DFT results

r2SCAN gives MnTiH (space group Pmma) a density of 5.41 g/cm³, a cohesive energy of 3.66 eV/atom and a states at Fermi level of 0.38 per eV per atom.

r²SCAN+rVV10 predicts that ZrInCuTe4 (space group P4_122) has a density of 6.30 g/cm³, an energy above competing phases of 84 meV/atom, a cohesive energy of 3.81 eV/atom and a states at Fermi level of 0.05 per eV per atom.